First-principles data

Compound  Space group  Theory  Result
Ac$_{3}$Ge  P6$_{3}$/mmc  DFT (PBEsol)  unit-cell volume (Z = 2) 265.4 Å³; volume per atom 33.18 Å³
NbNO  I41md  DFT (PBEsol)  unit cell volume 155.9 Å³; number of atoms in the cell 12
C7H8N2O2  P-1  DFT-LDA  volume of the unit cell 323.9 Å³; number of formula units Z 2
Bi$_{4}$P$_{3}$Te  Pm  r2SCAN+rVV10  unit-cell volume 222.3 Å³; number of atoms in the cell 8
V3Re4Si  Pmmm  r2SCAN meta-GGA  cell volume 109.0 Å³; number of formula units Z 1
CaPd2PtO6  Cmmm  r2SCAN meta-GGA  volume of the conventional unit cell (20 atoms) 234.6 Å³
Ta3NbW2Zn2  I4mm  HSE06 hybrid DFT  cell volume V 263.5 Å³; number of atoms in the cell 16; volume per atom 16.47 Å³
GaAlSb2  P-4m2  PET-MAD-S 1.6+D3(BJ) (machine-learned potential)  volume of the conventional unit cell 230.0 Å³; number of formula units Z 2
In6Te2Se3S  Cm  MACE-MPA-0+D3(BJ) (machine-learned potential)  unit cell volume (24 atoms) 754.3 Å³; volume per atom 31.43 Å³
Sr3RuO6  P1  r2SCAN meta-GGA  cell volume V (Z = 6) 837.6 Å³
half-Heusler MgLiN  -  PET-OMat-S (machine-learned potential)  unit-cell volume (Z = 4) 125.5 Å³
Zr3Pt3AlGa2  Amm2  r2SCAN meta-GGA  unit-cell volume 317.9 Å³; number of formula units Z 2; volume per atom 17.66 Å³
Cr$_{8}$Ru  I4/mmm  r2SCAN meta-GGA  volume of the unit cell 207.9 Å³; number of formula units Z 2
InNbS4  R-3m  optB88-vdW  unit cell volume (hexagonal axes) 373.1 Å³; number of atoms in the cell 18
TaWN$_{2}$  P$\bar{6}$m2  r2SCAN meta-GGA  unit cell volume (4 atoms) 42.10 Å³
CuNb$_{4}$S$_{8}$  P6$_{3}$/mmc  r2SCAN meta-GGA  volume of the unit cell 474.2 Å³; number of atoms in the cell 26; volume per atom 18.24 Å³
BaPbTi$_{2}$O$_{6}$  Pmm2  HSE06 hybrid DFT  unit cell volume 130.9 Å³; number of atoms in the cell 10
CaMgGe3  Pmn21  r2SCAN meta-GGA  volume of the unit cell (Z = 2) 245.2 Å³; volume per atom 24.52 Å³
cubic Laves phase ZrCr$_{2}$  -  BEEF-vdW  unit cell volume (24 atoms) 365.0 Å³
V$_{4}$WC$_{4}$  I4/m  r2SCAN meta-GGA  conventional cell volume 179.6 Å³; number of atoms in the cell 18; volume per atom 9.978 Å³
CaLaFeO4  I4mm  HSE06 hybrid DFT  unit-cell volume 181.4 Å³; number of atoms in the cell 14
Pb3Ge2Sn  P3m1  DFT (PBE)  volume of the unit cell (Z = 1) 213.7 Å³
Ba$_{5}$InGe$_{2}$  I4/mcm  r2SCAN meta-GGA  cell volume V (Z = 4) 1321 Å³
rhodium  Fm$\bar{3}$m  DFT (PBEsol)  unit cell volume 54.36 Å³; number of atoms in the cell 4